{"formula": "Fe10O9F11", "sg": "Pm", "xc": "r2SCAN+U", "unit-cell volume (Z = 1) [Å³]": 334.2}
{"formula": "In2Ta4O11", "sg": "R-3c", "xc": "HSE06", "unit-cell volume (hexagonal axes, Z = 6) [Å³]": 1283, "volume per atom [Å³]": 12.58}
{"formula": "SnSiO4", "sg": "C2221", "xc": "PBE", "unit cell volume [Å³]": 418.8, "number of formula units Z": 4}
{"formula": "TiAgAl", "sg": "P3m1", "xc": "EAM (force field)", "unit-cell volume [Å³]": 52.20, "number of formula units Z": 1, "volume per atom [Å³]": 17.40}